Calculations on Cu₂FeGeS₄ in I4̄2m with DFT (r2SCAN) yield a mean on-site force constant Φii of Cu of 71 N/m, a mean on-site force constant Φii of Fe of 126 N/m, a mean on-site force constant Φii of Ge of 221 N/m and a mean on-site force constant Φii of S of 156 N/m. Calculations on MnPtS₄ in C2/m with r2SCAN+rVV10 yield a mean on-site force constant Φii of Mn of 193 N/m, a mean on-site force constant Φii of Pt of 331 N/m and a mean on-site force constant Φii of S of 154 N/m. Calculations on Na3Ca3AlP4 in P63mc with DFT (r2SCAN) yield a mean on-site force constant Φii of Na of 40 N/m, a mean on-site force constant Φii of Ca of 72 N/m, a mean on-site force constant Φii of Al of 172 N/m and a mean on-site force constant Φii of P of 106 N/m. With DFT (r2SCAN), we obtain for Y₃O₃S in R3̄ a mean on-site force constant Φii of Y of 209 N/m, a mean on-site force constant Φii of O of 164 N/m and a mean on-site force constant Φii of S of 121 N/m. With DFT (r2SCAN), we obtain for γ-molybdenum monocarbide a mean on-site force constant Φii of Mo of 473 N/m and a mean on-site force constant Φii of C of 255 N/m. With DFT (r2SCAN), we obtain for ZnSeO₃ (zinc selenite) in P2₁/c a mean on-site force constant Φii of Zn of 152 N/m, a mean on-site force constant Φii of Se of 557 N/m and a mean on-site force constant Φii of O of 236 N/m. Calculations on Ba₂InAlSe₅ in Cmc2₁ with r2SCAN+rVV10 yield a mean on-site force constant Φii of Ba of 74 N/m, a mean on-site force constant Φii of In of 99 N/m, a mean on-site force constant Φii of Al of 155 N/m and a mean on-site force constant Φii of Se of 94 N/m. Calculations on HgAsP in R3m with r2SCAN+rVV10 yield a mean on-site force constant Φii of Hg of 11 N/m, a mean on-site force constant Φii of As of 167 N/m and a mean on-site force constant Φii of P of 164 N/m.